DFT results

When rhombohedral CuZnSeS [R3m] is calculated with DFT (r2SCAN), the mean atoms-in-molecules (AIM) charge on Cu is 0.63 e, the mean atoms-in-molecules (AIM) charge on Zn is 0.83 e, the mean atoms-in-molecules (AIM) charge on Se is -0.71 e and the mean atoms-in-molecules (AIM) charge on S is -0.75 e. When hexagonal Mg$_4$Zn$_3$ [P6$_3$/m] is calculated with DFT (r2SCAN), the mean atoms-in-molecules (AIM) charge on Mg is 1.38 e and the mean atoms-in-molecules (AIM) charge on Zn is -1.84 e. We ran DFT (r2SCAN) on Y11Ni4Al9 [Cmmm] and found that its mean atoms-in-molecules (AIM) charge on Y is 1.43 e, its mean atoms-in-molecules (AIM) charge on Ni is -1.61 e and its mean atoms-in-molecules (AIM) charge on Al is -1.03 e. When monoclinic CaBi$_3$Ru$_4$O$_{14}$ [C2] is calculated with DFT (r2SCAN), the mean atoms-in-molecules (AIM) charge on Ca is 1.62 e, the mean atoms-in-molecules (AIM) charge on Bi is 2.01 e, the mean atoms-in-molecules (AIM) charge on Ru is 1.93 e and the mean atoms-in-molecules (AIM) charge on O is -1.10 e. We ran DFT (r2SCAN) on tetragonal Fe$_6$RhSi [P4/mmm] and found that its mean atoms-in-molecules (AIM) charge on Fe is 0.19 e, its mean atoms-in-molecules (AIM) charge on Rh is -0.81 e and its mean atoms-in-molecules (AIM) charge on Si is -0.33 e.